{"formula": "InAl2CrS6", "sg": "C2/c", "case": "at 300 K", "xc": "DFT-r2SCAN", "Λ_median of heat-carrying phonons [nm]": 100, "median group velocity of heat-carrying phonons [km s⁻¹]": 3.2, "median τ of heat-carrying phonons [ps]": 31}
{"formula": "Sr2SiTe2S2", "sg": "P21/m", "case": "at 300 K", "xc": "r2SCAN+rVV10", "Λ_median of heat-carrying phonons [nm]": 18, "median group velocity of heat-carrying phonons [km s⁻¹]": 1.9, "median τ of heat-carrying phonons [ps]": 8.7}
{"formula": "AuIrS2", "sg": "R-3m", "case": "at 300 K", "xc": "DFT-r2SCAN", "Λ_median of heat-carrying phonons [nm]": 140, "median group velocity of heat-carrying phonons [km s⁻¹]": 2.5, "median τ of heat-carrying phonons [ps]": 54}
{"formula": "Ba3SrTe4", "sg": "Cmmm", "case": "at 600 K", "xc": "r2SCAN+rVV10", "Λ_median of heat-carrying phonons [nm]": 16, "median group velocity of heat-carrying phonons [km s⁻¹]": 1.6, "median τ of heat-carrying phonons [ps]": 8.5}
{"formula": "double perovskite Tb2NiMnO6", "case": "at 300 K", "xc": "r2SCAN+U", "Λ_median of heat-carrying phonons [nm]": 70, "median group velocity of heat-carrying phonons [km s⁻¹]": 3.1, "median τ of heat-carrying phonons [ps]": 19}
{"formula": "NiIr2F9", "sg": "P321", "case": "at 300 K", "xc": "r2SCAN+U", "Λ_median of heat-carrying phonons [nm]": 23, "median group velocity of heat-carrying phonons [km s⁻¹]": 2.6, "median τ of heat-carrying phonons [ps]": 8.9}
{"formula": "Ba2SeS", "sg": "Pmmn", "case": "at 300 K", "xc": "r2SCAN+rVV10", "Λ_median of heat-carrying phonons [nm]": 42, "median group velocity of heat-carrying phonons [km s⁻¹]": 1.9, "median τ of heat-carrying phonons [ps]": 20}
{"formula": "Ca2Hf3O8", "sg": "C2/m", "case": "at 300 K", "xc": "DFT-r2SCAN", "Λ_median of heat-carrying phonons [nm]": 60, "median group velocity of heat-carrying phonons [km s⁻¹]": 2.8, "median τ of heat-carrying phonons [ps]": 21}